ordered HgS$_{0.4}$Se$_{0.6}$ [I$\bar{4}$m2, no. 119] by Stillinger-Weber (force field) → unit cell volume 537.7 Å³, number of atoms in the cell 20
C14 Fe$_{2}$Sc by DFT-PBEsol → unit cell volume 159.6 Å³, number of atoms in the cell 12
CsHgZn3As3 [Pmm2] by PET-MAD-S 1.6 (machine-learned potential) → unit cell volume 197.5 Å³, number of formula units Z 1
PdBaTe [I4$_{1}$md, no. 109] by PET-OMAD-S (machine-learned potential) → unit cell volume 344.1 Å³, number of atoms in the cell 12
ZnSe [P6222] by r2SCAN+D3(BJ) → unit cell volume (6 atoms) 121.4 Å³
Sc4AgNi2Zn [R-3m] by DFT-PBEsol → unit cell volume (hexagonal axes, Z = 3) 406.7 Å³
monoclinic zinc tungstate by PET-MAD (a learned potential that was trained on r2SCAN), at its own relaxed structure and not DFT's → unit cell volume (12 atoms) 131.2 Å³, volume per atom 10.93 Å³
LaNiPO [P4/nmm] by DFT-r2SCAN → unit cell volume (Z = 2) 132.6 Å³, volume per atom 16.57 Å³
Li4IrCuGe2 [P-4m2] by DFT-r2SCAN → unit cell volume 104.1 Å³, number of formula units Z 1
Au$_{3}$AgY$_{2}$Mg$_{2}$ [I4mm, no. 107] by vdW-DF → unit cell volume 341.2 Å³, number of formula units Z 2
nickel metavanadate (NiV$_{2}$O$_{6}$) [C2/m, no. 12] by DFT-HSE06 → unit cell volume (Z = 2) 229.6 Å³
rhombohedral CsGeCl3 [R3m] by optB86b-vdW → unit cell volume (hexagonal axes) 461.1 Å³, number of formula units Z 3
Cd$_{2}$SiS$_{4}$ [I$\bar{4}$2m, no. 121] by r2SCAN+rVV10 → unit cell volume 338.9 Å³, number of formula units Z 2
ZnGaSi2P4 [C2] by r2SCAN+rVV10 → unit cell volume 2470 Å³, number of formula units Z 16
Na2ZnGe2S6 [Cc] by rVV10 → unit cell volume (Z = 4) 1030 Å³, volume per atom 23.40 Å³
cadmium silicon phosphide chalcopyrite by DFT-r2SCAN → unit cell volume 339.4 Å³, number of atoms in the cell 16
Pt$_{3}$NiSr$_{2}$Si$_{4}$ [P$\bar{4}$m2, no. 115] by DFT-r2SCAN → unit cell volume (Z = 1) 178.7 Å³
LuInF6 [R-3] by DFT-r2SCAN → unit cell volume (hexagonal axes) 412.1 Å³, number of atoms in the cell 24
InAgZr$_{6}$ [Pm$\bar{3}$, no. 200] by DFT-r2SCAN → unit cell volume (Z = 1) 174.5 Å³, volume per atom 21.81 Å³
marcasite iridium pernitride by SevenNet-l3i5 (machine-learned potential) → unit cell volume 56.08 Å³, number of formula units Z 2
Ga$_{2}$PAs [R$\bar{3}$m, no. 166] by PET-OMat-S (machine-learned potential) → unit cell volume (hexagonal axes) 544.3 Å³, number of formula units Z 6, volume per atom 22.68 Å³
VTiMnO$_{4}$ [Cm, no. 8] by DFT-r2SCAN → unit cell volume (Z = 2) 148.0 Å³
Al$_{3}$GaCu$_{4}$La$_{2}$ [P$\bar{4}$m2, no. 115] by DFT-r2SCAN → unit cell volume (10 atoms) 186.3 Å³
CuCd2V2O8 [P-1] by DFT-r2SCAN → unit cell volume 169.8 Å³, number of formula units Z 1
CdZnMg$_{3}$ [Cm, no. 8] by PET-MAD-S 1.6 (machine-learned potential) → unit cell volume 207.3 Å³, number of formula units Z 2
Co$_{2}$Cs$_{4}$O$_{5}$ [C2/c, no. 15] by PBE+U → unit cell volume 1015 Å³, number of atoms in the cell 44, volume per atom 23.06 Å³
Cd$_{3}$STe$_{2}$ [P6$_{3}$mc, no. 186] by DFT-r2SCAN → unit cell volume (12 atoms) 381.6 Å³
Ni$_{2}$TiLaGe$_{2}$ [P$\bar{3}$m1, no. 164] by DFT-r2SCAN → unit cell volume 103.9 Å³, number of atoms in the cell 6, volume per atom 17.32 Å³
germanium disulfide (GeS$_{2}$) [Pna2$_{1}$, no. 33] by DFT-PBEsol → unit cell volume 277.9 Å³, number of formula units Z 4
GaIn$_{3}$As$_{4}$ [I4/mmm, no. 139] by DFT-r2SCAN → unit cell volume 353.2 Å³, number of formula units Z 2
Ca2HfO4 [Pbam] by DFT-r2SCAN → unit cell volume (14 atoms) 183.4 Å³
MgZn4S5 [I-4] by DFT-r2SCAN → unit cell volume 403.2 Å³, number of formula units Z 2, volume per atom 20.16 Å³